With HSE, we obtain for La$_{\mathrm{In}}$ in a-In$_{40}$O$_{60}$ (at.%) (remark: this method missed its lab check; a learned potential made the glass; often inside a band) a σ of the vertical level E − E$_{V}$ over sites, q = +1 → 0 of 0.22 eV.

With HSE, we obtain for Os on Hf's site in amorphous Hf2Si2O5N2 (remark: this method missed its lab check in oxides; a learned potential made the glass) a σ of the vertical level E − E$_{V}$ over sites, q = -2 → -1 of 0.38 eV.

Calculations on Zr$_{\mathrm{Si}}$ in a-Si$_{36.36}$N$_{18.18}$O$_{45.45}$ (at.%) with HSE (remark: this method missed its lab check in oxides; a learned potential made the glass; HSE06 spreads holes too much in silica; often inside a band) yield a σ of the vertical level E − E$_{V}$ over sites, q = 0 → -1 of 0.60 eV.

With HSE, we obtain for N$_{\mathrm{O}}$ in a-Sn$_{33.33}$O$_{66.67}$ (at.%) (remark: this method missed its lab check; a learned potential made the glass) a σ of the vertical level E − E$_{V}$ over sites, q = -1 → 0 of 0.29 eV.

With HSE, we obtain for O$_{\mathrm{i}}$ in a-Zr$_{18.18}$Al$_{18.18}$O$_{63.64}$ (at.%) (remark: this method missed its lab check; a learned potential made the glass) a σ of the vertical level E − E$_{V}$ over sites, q = +1 → 0 of 0.49 eV, a σ of the vertical level E − E$_{V}$ over sites, q = -1 → -2 of 0.32 eV and a σ of the vertical level E − E$_{V}$ over sites, q = -2 → -1 of 0.23 eV.

Calculations on Pd$_{\mathrm{Ta}}$ in a-Ta$_{28.57}$O$_{71.43}$ (at.%) with HSE (remark: this method missed its lab check; a learned potential made the glass) yield a σ of the vertical level E − E$_{V}$ over sites, q = 0 → -1 of 0.36 eV, a σ of the vertical level E − E$_{V}$ over sites, q = -1 → 0 of 0.35 eV, a σ of the vertical level E − E$_{V}$ over sites, q = -1 → -2 of 0.68 eV, a σ of the vertical level E − E$_{V}$ over sites, q = -2 → -1 of 0.24 eV, a σ of the vertical level E − E$_{V}$ over sites, q = -2 → -3 of 0.36 eV and a σ of the vertical level E − E$_{V}$ over sites, q = -3 → -2 of 0.36 eV.

With HSE, we obtain for Ba$_{\mathrm{Sr}}$ in a-Sr$_{20}$Ti$_{20}$O$_{60}$ (at.%) (remark: this method missed its lab check; a learned potential made the glass) a σ of the vertical level E − E$_{V}$ over sites, q = +1 → 0 of 0.19 eV.

Calculations on Tl$_{\mathrm{Si}}$ in a-Si$_{40}$N$_{40}$O$_{20}$ (at.%) with HSE (remark: this method missed its lab check in oxides; a learned potential made the glass) yield a σ of the vertical level E − E$_{V}$ over sites, q = 0 → -1 of 0.76 eV and a σ of the vertical level E − E$_{V}$ over sites, q = -2 → -1 of 0.64 eV.

With HSE, we obtain for Zr-site vanadium in a-Zr$_{33.33}$O$_{66.67}$ (at.%) (remark: this method missed its lab check; a learned potential made the glass) a σ of the vertical level E − E$_{V}$ over sites, q = +1 → 0 of 0.58 eV, a σ of the vertical level E − E$_{V}$ over sites, q = 0 → +1 of 0.31 eV, a σ of the vertical level E − E$_{V}$ over sites, q = 0 → -1 of 0.33 eV, a σ of the vertical level E − E$_{V}$ over sites, q = -1 → 0 of 0.20 eV, a σ of the vertical level E − E$_{V}$ over sites, q = -1 → -2 of 0.11 eV and a σ of the vertical level E − E$_{V}$ over sites, q = -2 → -1 of 0.20 eV.